DFT results

We ran r²SCAN on KRbSn2SO2 (space group C2/m) (remark: doubtful: the cell and its end members may not have kept one structure) and found that its ΔH_mix relative to KRbSn2O3 (R-3m) and KRbSn2S3 (R-3m) is 16.00 meV/atom.